Na<sub>5</sub>(O<sub>2</sub>)<sub>3</sub> [I-4m2]
functional: r²SCAN
volume of the unit cell (22 atoms): 279.8 Å³

aluminum vanadate [Cc]
functional: r²SCAN
volume of the unit cell: 489.6 Å³
number of formula units Z: 4

zinc-blende SiGe
functional: PBEsol
volume of the unit cell: 171.6 Å³
number of formula units Z: 4
volume per atom: 21.45 Å³

alpha-strontium metasilicate [C2/c]
functional: HSE06
volume of the unit cell (60 atoms): 898.8 Å³
volume per atom: 14.98 Å³

double perovskite tricalcium tungstate
functional: HSE06
volume of the unit cell (20 atoms): 258.8 Å³

CaLa<sub>2</sub>Ga<sub>3</sub> [P4/mmm]
functional: r²SCAN+SOC
volume of the unit cell: 156.1 Å³
number of formula units Z: 1
volume per atom: 26.01 Å³

KLi<sub>2</sub>AcAs<sub>2</sub> [C2/m]
functional: PBEsol
volume of the unit cell: 302.3 Å³
number of atoms in the cell: 12

HfAg [P4/nmm]
functional: rev-vdW-DF2
volume of the unit cell (4 atoms): 77.64 Å³

CsAuO [Cmcm]
functional: MACE-MPA-0 (machine-learned potential)
remark: doubtful: it relaxed to a cell whose proportions differ from the given one's by over 8%
volume of the unit cell: 402.4 Å³
number of formula units Z: 4

Mn<sub>2</sub>CrF<sub>6</sub> [P4<sub>2</sub>/mnm]
functional: r²SCAN+U
volume of the unit cell: 239.8 Å³
number of atoms in the cell: 18
volume per atom: 13.32 Å³

Zr<sub>5</sub>Ti<sub>3</sub>Pd<sub>2</sub>Au<sub>2</sub> [Imm2]
functional: PBEsol
volume of the unit cell: 446.1 Å³
number of atoms in the cell: 24

PdPtAg<sub>4</sub> [Pmmm]
functional: r²SCAN
volume of the unit cell: 98.52 Å³
number of formula units Z: 1
volume per atom: 16.42 Å³